DFT results

- NiZnSi [P4/nmm]: r²SCAN partial DOS of Ni 3d states at EF per eV and Ni atom 0.61, partial DOS of Zn 3d states at EF per eV and Zn atom 0.017, partial DOS of Si 3p states at EF per eV and Si atom 0.51